Calculated properties

1. CaV2O6 (space group C2/m), at 300 K: r2SCAN median speed of the phonons responsible for heat conduction along the easiest heat-flow direction 3.2 km s⁻¹, median relaxation time of heat-carrying phonons along the highest-κ direction 1.3 ps
2. ZrGeTeSe3 (space group Cmc21, no. 36), at T = 300 K: r2SCAN+rVV10 median speed of the phonons responsible for heat conduction along the easiest heat-flow direction 1.7 km s⁻¹, median relaxation time of heat-carrying phonons along the highest-κ direction 21 ps